Simulation summary

PET-OMat-S (machine-learned potential) gives rhombohedral InHgAsSe in R3m a conventional cell volume (hexagonal axes, 12 atoms) of 363.0 Å³. r2SCAN predicts that tetragonal CuPt in I4<sub>1</sub>/amd has a unit-cell volume (Z = 4) of 108.7 Å³ and a volume per atom of 13.59 Å³. r2SCAN+rVV10 gives tetragonal spinel LiZnNbO4 in P4322 a volume of the unit cell of 305.2 Å³ and a number of atoms in the cell of 28. r2SCAN gives A15 SnTa<sub>3</sub> a cell volume V (Z = 2) of 148.2 Å³ and a volume per atom of 18.53 Å³. r2SCAN predicts that orthorhombic Ru<sub>7</sub>Nb<sub>5</sub>AlTi in Amm2 has a volume of the unit cell (Z = 2) of 427.5 Å³. MACE-MPA-0 (machine-learned potential) predicts that trigonal MoSiGe in P3<sub>2</sub>12 has a volume of the conventional unit cell (Z = 3) of 129.5 Å³. r2SCAN predicts that pyrite-type TiO2 in Pa-3 has a volume of the conventional unit cell of 114.6 Å³ and a number of atoms in the cell of 12. r2SCAN predicts that orthorhombic WLa<sub>2</sub>O<sub>6</sub> in P2<sub>1</sub>2<sub>1</sub>2<sub>1</sub> has a unit cell volume of 535.0 Å³ and a number of formula units Z of 4. PBE gives rhombohedral MnCdS<sub>2</sub> in R3m (remark: not the ground state) a unit cell volume (hexagonal axes, Z = 3) of 288.7 Å³ and a volume per atom of 24.06 Å³. r2SCAN+rVV10 gives hexagonal Sn<sub>3</sub>Sb<sub>4</sub> in P6<sub>3</sub>/m a cell volume (14 atoms) of 401.8 Å³ and a volume per atom of 28.70 Å³. r2SCAN predicts that SnGe7 in P-43m has a unit cell volume of 194.9 Å³ and a number of formula units Z of 1. PBE gives body-centered cubic Mg a conventional cell volume (2 atoms) of 45.59 Å³.